DFT results

When MnFeSbO6 (P4_2nm, no. 102) (at 600 K) is calculated with r2SCAN+U, the frequency below which heat is carried (50%) is 93 cm-1 and the frequency below which heat is carried (90%) is 242 cm-1.

When a neutral vacancy on the oxygen sublattice in ZnO2 (Pa-3, no. 205) (O-rich) is calculated with r2SCAN, the unrelaxed formation energy is 1.41 eV and the change of net moment is 0.0 μB.

We ran r2SCAN on Lu2Ni2In (P4/mbm, no. 127) and found that its width of hyperbolic range is 0.00 eV and its mean interband ε2 from 800 to 2500 nm is 43.

We ran r2SCAN on MgTiPd4Zn2 (P4/mmm, no. 123) and found that its plasma frequency is 4.92 eV, its rms Fermi velocity is 5.11 ×10⁵ m/s, its resistivity times mean free path is 11.3 ×10⁻¹⁶ Ω m², its lowest plasma frequency is 3.75 eV, its highest plasma frequency is 5.41 eV and its resistivity times mean free path along best axis is 9.23 ×10⁻¹⁶ Ω m².